Simulation summary

We ran r2SCAN on the (10-11) surface of AlTi4N3 in P63/mmc (ending in N (out of TiN) over N, Ti, Ti (out of TiN) and Ti) and found that its work function is 4.47 eV.
We ran r2SCAN+rVV10 on a (010) slab of AuTe2Cl in Cmcm, no. 63 (Cl-terminated, with 2 Te beneath) and found that its work function is 6.30 eV.
We ran r2SCAN+rVV10 on the (023) surface of Ti4GaC2 in Cmcm and found that its work function is 3.84 eV.
When a (110) slab of CuZnCr4Se8 in F-43m, no. 216 (terminated by a half layer of Se, with a half layer of Cr, a half layer of Se and CuZnCr2Se4 beneath) is calculated with r2SCAN, the work function is 5.58 eV.
When a (100) slab of LaNiC2 (lanthanum nickel carbide) in Amm2, no. 38 (spin-restricted) is calculated with r2SCAN, the work function is 2.47 eV.
We ran PBEsol on a (001) slab of Ir2NiO6 in P42/mnm, no. 136 (d_slab = 13.9 Å) and found that its work function is 5.87 eV.
We ran LDA on the (110) surface of TiRuRhZn in P4mm (6.5 Å film) and found that its work function is 4.70 eV.
We ran r2SCAN on a (0001) slab of MoAl2 in P6222, no. 180 and found that its work function is 4.33 eV.
When the (001) surface of AuSnIrS3 in Cmcm (ending in half a plane of AuSnS over S) is calculated with r2SCAN, the work function is 5.01 eV.
When a (010) slab of TaV5C6 in C2/m, no. 12 (d_slab = 4.4 Å) is calculated with HSE06, the work function is 4.38 eV.
When a (100) slab of Fe4Pd4Ni5 in I4/m, no. 87 (d_slab = 14.0 Å) is calculated with AM05, the work function is 4.29 eV.
We ran HISS on a (010) slab of RuNi5 in Pmmn, no. 59 (d_slab = 7.5 Å) (remark: doubtful) and found that its work function is 4.14 eV.
When a (211) slab of ThB4 (thorium tetraboride) in P4/mbm, no. 127 (B-terminated, with B and ThB4 beneath) is calculated with r2SCAN, the work function is 3.79 eV.
We ran r2SCAN on the (0001) surface of Ta2GaC in R3m (ending in Ta over C) and found that its work function is 5.02 eV.
We ran r2SCAN on a (110) slab of Mn2TiSn in Fm-3m, no. 225 and found that its work function is 4.16 eV.
We ran r2SCAN on a (10-10) slab of Ti2AlO in P63/mmc, no. 194 and found that its work function is 3.64 eV.
When a (012) slab of Ba2Ga3Sn in Fmmm, no. 69 is calculated with r2SCAN, the work function is 3.19 eV.
We ran r2SCAN on the (001) surface of FeCr2Te4 in C2/m (ending in half a plane of Cr over Te) and found that its work function is 4.66 eV.
We ran PBEsol on a (10-10) slab of MoCoP2 in P63/mmc, no. 194 (spin-restricted) and found that its work function is 4.96 eV.
We ran r2SCAN+rVV10 on a (001) slab of KLaIn2Pb2 in I4/mmm, no. 139 and found that its work function is 2.05 eV.
When a (100) slab of LuPt2Si2 in P4/nmm, no. 129 (LuPt2Si2-terminated, with LuPt2Si2 beneath) is calculated with r2SCAN, the work function is 4.45 eV.
We ran r2SCAN on the (100) surface of Ba4Ag3Ga in Pmm2 (ending in Ba2AgGa over Ba2Ag2) and found that its work function is 2.71 eV.
We ran r2SCAN on the (041) surface of Ta2W3Si10 in C2/m and found that its work function is 4.88 eV.
When the (0001) surface of Mo3N2 in R-3m (ending in N over Mo) is calculated with r2SCAN, the work function is 6.12 eV.
We ran PBEsol on a (0001) slab of Sc5Ge3 in P63/mcm, no. 193 and found that its work function is 2.76 eV.
When the (331) surface of ScNi2In in Fm-3m (no spin) is calculated with r2SCAN, the work function is 3.70 eV.
We ran r2SCAN on a (0001) slab of PrAgPb in P63mc, no. 186 (Pr-terminated, with Pb beneath) and found that its work function is 2.88 eV.
When the (001) surface of VCoGe in Pnma (ending in Ge over V) is calculated with r2SCAN, the work function is 4.42 eV.
We ran r2SCAN on the (111) surface of MoMn in Cmme and found that its work function is 4.39 eV.
We ran r2SCAN on a (010) slab of Pd5CuIn2 in Pbam, no. 55 and found that its work function is 4.40 eV.
When a nanosheet of Ta5Te2 is calculated with HSE06, the work function is 3.76 eV.
We ran HSE06 on a (100) slab of MgNi2P2 in I4/mmm, no. 139 (d_slab = 5.7 Å) and found that its work function is 4.46 eV.